DFT results

r²SCAN+rVV10 predicts that hexagonal MoMnRu₆ (space group P-6m2, no. 187) has a largest local moment of 3.22 μB, a μ_0M_s of 0.14 T, a magnitude of the spin polarisation P at the Fermi energy of 5 % and an energetic preference for ferromagnetism over the lowest-lying alternative ordering of 15 meV per magnetic atom.
r²SCAN+U gives La12Mo11O36 (space group P1) a largest local moment of 1.64 μB, a μ_0M_s of 0.00 T and an energetic preference for ferromagnetism over the lowest-lying alternative ordering of -82 meV per magnetic atom.
r2SCAN predicts that tetragonal Mn₆FeRh (space group P4/mmm, no. 123) has a largest local moment of 3.85 μB, a μ_0M_s of 0.95 T, a magnitude of the spin polarisation P at the Fermi energy of 61 % and an energetic preference for ferromagnetism over the lowest-lying alternative ordering of -238 meV per magnetic atom.
r2SCAN gives Mg3Zr3N (space group Fd-3m) (remark: the magnetic order is undecided) a largest local moment of 0.11 μB, a μ_0M_s of 0.09 T and a magnitude of the spin polarisation P at the Fermi energy of 17 %.
r²SCAN+U gives monoclinic RuV₂O₆ (space group P2₁/c, no. 14) (remark: the magnetic order is undecided) a largest local moment of 0.93 μB, a μ_0M_s of 0.26 T and an energetic preference for ferromagnetism over the lowest-lying alternative ordering of -46 meV per magnetic atom.
r2SCAN gives rhombohedral KOsO₃ (space group R-3, no. 148) a largest local moment of 1.15 μB and a μ_0M_s of 0.00 T.
r2SCAN predicts that tetragonal Fe₅B₃ (space group I4/mcm, no. 140) has a largest local moment of 2.42 μB, a μ_0M_s of 1.88 T, a magnitude of the spin polarisation P at the Fermi energy of 21 % and an energetic preference for ferromagnetism over the lowest-lying alternative ordering of 103 meV per magnetic atom.
r2SCAN predicts that CoSc2VN4 (space group Pmn21) has a largest local moment of 1.95 μB, a μ_0M_s of 0.00 T, a magnitude of the spin polarisation P at the Fermi energy of 0.00 % and an energetic preference for ferromagnetism over the lowest-lying alternative ordering of -11.7 meV per magnetic atom.
r2SCAN predicts that Ti3Cu (space group Pm-3n) (remark: the magnetic order is undecided) has a largest local moment of 0.30 μB, a μ_0M_s of 0.00 T, a magnitude of the spin polarisation P at the Fermi energy of 0.00 % and an energetic preference for ferromagnetism over the lowest-lying alternative ordering of -4 meV per magnetic atom.
r²SCAN+rVV10 gives Sc3TiMnP5 (space group P3m1) a largest local moment of 3.74 μB, a μ_0M_s of 0.00 T, a magnitude of the spin polarisation P at the Fermi energy of 0.00 % and an energetic preference for ferromagnetism over the lowest-lying alternative ordering of -136 meV per magnetic atom.
r²SCAN+U gives monoclinic Na₂MnO₃ (space group C2/m, no. 12) a largest local moment of 2.68 μB, a μ_0M_s of 0.00 T and an energetic preference for ferromagnetism over the lowest-lying alternative ordering of -10 meV per magnetic atom.
r2SCAN gives Mg7NiO8 (space group P4/mmm) a largest local moment of 1.58 μB, a μ_0M_s of 0.00 T and an energetic preference for ferromagnetism over the lowest-lying alternative ordering of -143 meV per magnetic atom.
r2SCAN predicts that cubic MgFeAg₂ (space group Fm-3m, no. 225) has a largest local moment of 3.19 μB, a μ_0M_s of 0.00 T, a magnitude of the spin polarisation P at the Fermi energy of 0.00 % and an energetic preference for ferromagnetism over the lowest-lying alternative ordering of -14 meV per magnetic atom.
r2SCAN gives monoclinic Mn₃FePt₆ (space group Cm, no. 8) (remark: the magnetic order is undecided) a largest local moment of 4.02 μB, a μ_0M_s of 0.00 T, a magnitude of the spin polarisation P at the Fermi energy of 0.00 % and an energetic preference for ferromagnetism over the lowest-lying alternative ordering of -100.3 meV per magnetic atom.
r2SCAN gives tetragonal MgCo₂Zn (space group I4/mmm, no. 139) (remark: the magnetic order is undecided) a largest local moment of 1.48 μB, a μ_0M_s of 0.60 T and a magnitude of the spin polarisation P at the Fermi energy of 13 %.
r²SCAN+U+rVV10 predicts that monoclinic Fe₂O₃ (space group C2/m, no. 12) has a largest local moment of 3.95 μB, a μ_0M_s of 0.54 T and an energetic preference for ferromagnetism over the lowest-lying alternative ordering of -278 meV per magnetic atom. When Fe2O3 (hematite, R-3c) is measured, the ordered moment is 4.9 μB (for Fe, bulk). When Fe2O3 (γ, cubic spinel structure, Fd-3m) is measured, the saturation magnetisation is 0.503 T (powder).